Simulation summary

According to DFT-PBEsol, NiPtIr₂ (#119) has a volume of the unit cell (8 atoms) of 107.4 Å³.
According to r²SCAN+rVV10, PuTlKBr₆ (#163) has a unit cell volume of 682.4 Å³, a number of formula units Z of 2 and a volume per atom of 37.91 Å³.
According to DFT-PBEsol, WV₇La₈O₃₂ (#1) has a conventional cell volume of 657.1 Å³, a number of formula units Z of 1 and a volume per atom of 13.69 Å³.
According to DFT-PBE, V₃AlO₆ (#146) has a unit cell volume (hexagonal axes, 30 atoms) of 295.5 Å³.
At the WC level, WGe (#129) shows a volume of the conventional unit cell of 61.27 Å³ and a number of formula units Z of 2.
At the DFT-HSE06 level, GaPt₂Zn₄Si (#187) shows a unit cell volume of 123.8 Å³ and a number of formula units Z of 1.
According to DFT-r2SCAN, molybdenum digermanide (#180) has a cell volume of 405.8 Å³ and a number of formula units Z of 9.
At the WC level, Al₃NAs₂ (#119) shows a volume of the unit cell (12 atoms) of 213.0 Å³.
At the DFT-r2SCAN level, Cu₂Na₄S₃ (#8) shows a unit cell volume (Z = 4) of 832.0 Å³.
According to EAM (force field), Ta2WCo9 (P-3m1) has a conventional cell volume (Z = 1) of 147.6 Å³.
According to DFT-r2SCAN, Co₄FeZr (#216) has a unit cell volume of 305.0 Å³ and a number of formula units Z of 4.
At the DFT-r2SCAN level, In₂CoAgAu₂ (#115) (remark: not the ground state) shows a cell volume of 126.0 Å³, a number of formula units Z of 1 and a volume per atom of 21.00 Å³.
At the DFT (LDA) level, CaRh2P2 (I4/mmm) shows a unit-cell volume of 150.6 Å³ and a number of atoms in the cell of 10.
According to DFT-PBE, Fe₂Ca₅As₆ (#55) has a unit cell volume of 616.5 Å³ and a number of formula units Z of 2.
According to OFR2, hcp Ru (P63/mmc) has a cell volume of 26.78 Å³, a number of atoms in the cell of 2 and a volume per atom of 13.39 Å³.
According to r²SCANh, ZnAgF₅ (#15) has a cell volume V of 381.9 Å³, a number of atoms in the cell of 28 and a volume per atom of 13.64 Å³.
At the DFT-PBEsol level, Ge₄MoO₁₁ (#2) shows a volume of the unit cell of 314.6 Å³ and a number of atoms in the cell of 32.
According to r²SCAN+rVV10, NiV₅ (#65) has a volume of the unit cell (Z = 2) of 151.0 Å³ and a volume per atom of 12.58 Å³.
At the PET-MAD-S 1.6 (machine-learned potential) level, MgBaSF₂ (#99) shows a unit-cell volume (Z = 1) of 92.36 Å³.
At the DFT-r2SCAN level, PbTi₃O (#221) shows a conventional cell volume (Z = 1) of 76.96 Å³ and a volume per atom of 15.39 Å³.
According to SevenNet-l3i5 (machine-learned potential), AgMg₂O₆I (#146) has a volume of the unit cell (hexagonal axes, Z = 3) of 356.3 Å³.
According to r²SCAN+rVV10, PaSc (P4/mmm) has a volume of the conventional unit cell of 48.32 Å³ and a number of formula units Z of 1.
According to DFT-PBEsol, Al₂YSc₂N₅ (#160) has a cell volume V (hexagonal axes) of 319.1 Å³ and a number of formula units Z of 3.
At the optB86b-vdW level, Sn₂Ir (#136) shows a unit cell volume of 150.0 Å³ and a number of atoms in the cell of 6.